With r2SCAN meta-GGA, we obtain for YBi2RuO8 (Cmmm) an E above hull of 97 meV per atom, an energy of cohesion of 4.75 eV per atom, a density of states at the Fermi level of 0.11 per eV per atom, a bare Sommerfeld coefficient of 3.2 mJ/(mol K²), a density of 7.37 g/cm^3 and a SOC-corrected formation energy of -1.525 eV per atom.

Calculations on Y3PdGa3 (C2/m) with r2SCAN meta-GGA yield an E above hull of 16 meV per atom, an energy of cohesion of 4.39 eV per atom, a density of states at the Fermi level of 0.49 per eV per atom, a bare Sommerfeld coefficient of 8.05 mJ/(mol K²) and a density of 6.23 g/cm^3.

With r2SCAN meta-GGA, we obtain for Ir5BeGa4 (P4/mmm) an E above hull of 2 meV per atom, an energy of cohesion of 5.56 eV per atom, a density of states at the Fermi level of 0.15 per eV per atom, a bare Sommerfeld coefficient of 3.5 mJ/(mol K²), a density of 15.66 g/cm^3 and a SOC-corrected formation energy of -0.458 eV per atom.

Calculations on Sc3Cu2Zn9 (Immm) with r2SCAN meta-GGA yield an E above hull of 29 meV per atom, an energy of cohesion of 2.66 eV per atom, a density of states at the Fermi level of 0.49 per eV per atom, a bare Sommerfeld coefficient of 16.2 mJ/(mol K²) and a density of 6.48 g/cm^3.

Calculations on RbMn4O8 (C2/m) with r²SCAN+U yield an E above hull of 3 meV per atom, a density of states at the Fermi level of 0.25 per eV per atom, a bare Sommerfeld coefficient of 7.8 mJ/(mol K²) and a density of 5.02 g/cm^3.

With r2SCAN meta-GGA, we obtain for Pd5GaSi (P4/mmm) an E above hull of 35 meV per atom, an energy of cohesion of 4.59 eV per atom, a density of states at the Fermi level of 0.29 per eV per atom, a bare Sommerfeld coefficient of 4.76 mJ/(mol K²) and a density of 10.02 g/cm^3.

Calculations on YbAsS (Pnma) with r2SCAN meta-GGA yield an E above hull of 103 meV per atom, an energy of cohesion of 4.15 eV per atom, a density of states at the Fermi level of 1.36 per eV per atom, a bare Sommerfeld coefficient of 9.63 mJ/(mol K²) and a density of 7.18 g/cm^3.

Calculations on CaY4Al5 (P4/mmm) with r2SCAN meta-GGA yield an E above hull of 73 meV per atom, an energy of cohesion of 4.04 eV per atom, a density of states at the Fermi level of 0.40 per eV per atom, a bare Sommerfeld coefficient of 9.4 mJ/(mol K²) and a density of 3.71 g/cm^3.

With r2SCAN meta-GGA, we obtain for Pd5Au2Ga (I4/mmm) an E above hull of 16 meV per atom, an energy of cohesion of 4.07 eV per atom, a density of states at the Fermi level of 0.75 per eV per atom, a bare Sommerfeld coefficient of 14.08 mJ/(mol K²), a density of 13.42 g/cm^3 and a SOC-corrected formation energy of -0.295 eV per atom.

With r2SCAN meta-GGA, we obtain for Co2VIn (P4/mmm) an E above hull of 24 meV per atom, an energy of cohesion of 4.19 eV per atom, a density of states at the Fermi level of 0.50 per eV per atom, a bare Sommerfeld coefficient of 4.72 mJ/(mol K²) and a density of 8.66 g/cm^3.

Calculations on Ag2PTeSe4 (P1) with r²SCAN+rVV10 yield an E above hull of 108 meV per atom, an energy of cohesion of 2.92 eV per atom, a density of states at the Fermi level of 0.11 per eV per atom, a bare Sommerfeld coefficient of 2.08 mJ/(mol K²), a density of 5.77 g/cm^3 and a SOC-corrected formation energy of -0.015 eV per atom.

Calculations on LiBa2OsN4 (P21/m) with r2SCAN meta-GGA yield an E above hull of 0.0 meV per atom, an energy of cohesion of 4.79 eV per atom, a density of states at the Fermi level of 0.30 per eV per atom, a bare Sommerfeld coefficient of 5.68 mJ/(mol K²), a density of 6.37 g/cm^3 and a SOC-corrected formation energy of -0.672 eV per atom.

With r2SCAN meta-GGA, we obtain for Sc2CBi (P63/mmc) an E above hull of 0.0 meV per atom, an energy of cohesion of 5.27 eV per atom, a density of states at the Fermi level of 0.28 per eV per atom, a bare Sommerfeld coefficient of 2.60 mJ/(mol K²), a density of 6.86 g/cm^3 and a SOC-corrected formation energy of -0.767 eV per atom.

Calculations on Ba6Au2NS (P21/c) with r²SCAN+rVV10 yield an E above hull of 70 meV per atom, an energy of cohesion of 3.81 eV per atom, a density of states at the Fermi level of 0.71 per eV per atom, a bare Sommerfeld coefficient of 16.8 mJ/(mol K²), a density of 6.04 g/cm^3 and a SOC-corrected formation energy of -0.926 eV per atom.

With r2SCAN meta-GGA, we obtain for GdCoSi (P4/nmm) an E above hull of 0.0 meV per atom, an energy of cohesion of 5.14 eV per atom, a density of states at the Fermi level of 0.53 per eV per atom, a bare Sommerfeld coefficient of 3.75 mJ/(mol K²) and a density of 7.71 g/cm^3.

With r2SCAN meta-GGA, we obtain for Zr4CuSb7 (P4bm) an E above hull of 0.0 meV per atom, an energy of cohesion of 4.33 eV per atom, a density of states at the Fermi level of 0.42 per eV per atom, a bare Sommerfeld coefficient of 12.0 mJ/(mol K²), a density of 7.70 g/cm^3 and a SOC-corrected formation energy of -0.619 eV per atom.

Calculations on HfZr14Ta (Amm2) with r2SCAN meta-GGA yield an E above hull of 90 meV per atom, an energy of cohesion of 5.79 eV per atom, a density of states at the Fermi level of 1.09 per eV per atom, a bare Sommerfeld coefficient of 41.3 mJ/(mol K²), a density of 7.39 g/cm^3 and a SOC-corrected formation energy of 0.083 eV per atom.

With r2SCAN meta-GGA, we obtain for EuRh2As2 (I4/mmm) an E above hull of 0.0 meV per atom, an energy of cohesion of 4.68 eV per atom, a density of states at the Fermi level of 0.52 per eV per atom, a bare Sommerfeld coefficient of 6.20 mJ/(mol K²) and a density of 8.82 g/cm^3.

With r²SCAN+rVV10, we obtain for Sr3PtBi3 (C2/m) an E above hull of 72 meV per atom, an energy of cohesion of 3.68 eV per atom, a density of states at the Fermi level of 0.41 per eV per atom, a bare Sommerfeld coefficient of 6.79 mJ/(mol K²), a density of 8.09 g/cm^3 and a SOC-corrected formation energy of -0.856 eV per atom.

Calculations on InSi23 (Pm-3n) with r2SCAN meta-GGA yield an E above hull of 118 meV per atom, an energy of cohesion of 4.46 eV per atom, a density of states at the Fermi level of 0.19 per eV per atom, a bare Sommerfeld coefficient of 10.8 mJ/(mol K²) and a density of 2.37 g/cm^3.

With r2SCAN meta-GGA, we obtain for Sr3CuGe2 (Pnma) an E above hull of 46 meV per atom, an energy of cohesion of 3.36 eV per atom, a density of states at the Fermi level of 0.59 per eV per atom, a bare Sommerfeld coefficient of 8.34 mJ/(mol K²) and a density of 4.50 g/cm^3.

With r2SCAN meta-GGA, we obtain for MoCoP (P-62m) an E above hull of 7 meV per atom, an energy of cohesion of 5.13 eV per atom, a density of states at the Fermi level of 0.51 per eV per atom, a bare Sommerfeld coefficient of 3.63 mJ/(mol K²) and a density of 8.60 g/cm^3.

With r²SCAN+U, we obtain for MgNi2O4 (Pmmn) an E above hull of 105 meV per atom, a density of states at the Fermi level of 0.03 per eV per atom, a bare Sommerfeld coefficient of 0.49 mJ/(mol K²) and a density of 4.89 g/cm^3.

Calculations on Sr2CaPd4Bi3 (P-4m2) with r²SCAN+rVV10 yield an E above hull of 57 meV per atom, an energy of cohesion of 3.86 eV per atom, a density of states at the Fermi level of 0.45 per eV per atom, a bare Sommerfeld coefficient of 10.6 mJ/(mol K²), a density of 8.36 g/cm^3 and a SOC-corrected formation energy of -0.677 eV per atom.

Calculations on ScMg3Au12 (P4/mmm) with r2SCAN meta-GGA yield an E above hull of 57 meV per atom, an energy of cohesion of 3.56 eV per atom, a density of states at the Fermi level of 0.34 per eV per atom, a bare Sommerfeld coefficient of 13.0 mJ/(mol K²), a density of 14.67 g/cm^3 and a SOC-corrected formation energy of -0.432 eV per atom.

Calculations on La4Ga2P (C2/m) with r2SCAN meta-GGA yield an E above hull of 71 meV per atom, an energy of cohesion of 4.41 eV per atom, a density of states at the Fermi level of 0.78 per eV per atom, a bare Sommerfeld coefficient of 12.81 mJ/(mol K²) and a density of 5.71 g/cm^3.

Calculations on Zn2GaSn (I-42d) with r2SCAN meta-GGA yield an E above hull of 112 meV per atom, an energy of cohesion of 2.15 eV per atom, a density of states at the Fermi level of 0.32 per eV per atom, a bare Sommerfeld coefficient of 3.04 mJ/(mol K²), a density of 6.55 g/cm^3 and a SOC-corrected formation energy of 0.112 eV per atom.

Calculations on BaSr2Re2O9 (R-3m) with r2SCAN meta-GGA yield an E above hull of 34 meV per atom, an energy of cohesion of 5.79 eV per atom, a density of states at the Fermi level of 0.34 per eV per atom, a bare Sommerfeld coefficient of 11.2 mJ/(mol K²), a density of 7.55 g/cm^3 and a SOC-corrected formation energy of -2.478 eV per atom.

Calculations on VSb3Se8 (R-3m) with r²SCAN+rVV10 yield an E above hull of 8 meV per atom, an energy of cohesion of 3.30 eV per atom, a density of states at the Fermi level of 0.22 per eV per atom, a bare Sommerfeld coefficient of 6.1 mJ/(mol K²), a density of 5.64 g/cm^3 and a SOC-corrected formation energy of -0.383 eV per atom.

With r2SCAN meta-GGA, we obtain for CsCu3Zn2Ti2O10Cl (P-3m1) an E above hull of 52 meV per atom, an energy of cohesion of 4.70 eV per atom, a density of states at the Fermi level of 0.14 per eV per atom, a bare Sommerfeld coefficient of 6.3 mJ/(mol K²) and a density of 4.19 g/cm^3.

Calculations on CsCl-type LuHg (Pm-3m) with r2SCAN meta-GGA yield an E above hull of 0.0 meV per atom, an energy of cohesion of 2.91 eV per atom, a density of states at the Fermi level of 0.52 per eV per atom, a bare Sommerfeld coefficient of 2.46 mJ/(mol K²), a density of 13.17 g/cm^3 and a SOC-corrected formation energy of -0.585 eV per atom.

With r2SCAN meta-GGA, we obtain for Sc2P (P4/nmm) an E above hull of 35 meV per atom, an energy of cohesion of 4.97 eV per atom, a density of states at the Fermi level of 0.60 per eV per atom, a bare Sommerfeld coefficient of 4.26 mJ/(mol K²) and a density of 3.60 g/cm^3.